Calculated properties

Compound	Symmetry	Theory	Result
indium aluminum antimonide InAl$_{4}$Sb$_{5}$	No. 119	DFT-LDA	conventional cell volume (20 atoms) 594.1 Å³
zinc aluminum chromium nitride Zn$_{3}$AlCrN$_{4}$	No. 31	r2SCAN meta-GGA	volume of the conventional unit cell 419.4 Å³; number of formula units Z 4
scandium manganese germanide ScMnGe	No. 189	optPBE-vdW	unit-cell volume 148.3 Å³; number of formula units Z 3
Mo$_{2}$S$_{2}$SeTe	No. 156	rVV10	unit-cell volume 252.5 Å³; number of atoms in the cell 12
GeBiSbSe$_{4}$	No. 119	PET-OMat-S (machine-learned potential)	conventional cell volume 388.6 Å³; number of formula units Z 2; volume per atom 27.76 Å³
intermetallic ZrAu$_{4}$Zn$_{3}$	No. 123	AM05	unit cell volume (8 atoms) 130.8 Å³
iron cobalt arsenide Fe$_{2}$CoAs	No. 123	r2SCAN meta-GGA	unit cell volume (Z = 1) 50.04 Å³
Li2Cu3SiP	Cmcm	r2SCAN meta-GGA	volume of the unit cell (28 atoms) 393.7 Å³